Calculated properties

* Sc3HfNi8 in R3m: DFT-r2SCAN energy above hull 11 meV/atom, cohesive energy 5.12 eV/atom, states at Fermi level 0.78 per eV per atom, unenhanced Sommerfeld coefficient 22.1 mJ/(mol K²), density 8.09 g/cm³, formation energy with spin-orbit coupling -0.481 eV/atom
* Co2B in I4/mcm, +1.2% biaxial strain in the (001) plane: PBEsol+DMFT electronic heat capacity coefficient γ 31.92 mJ/(mol K²); vs observed: unstrained Co2B (I4/mcm): Sommerfeld coefficient = 13.401 mJ/(mol K²)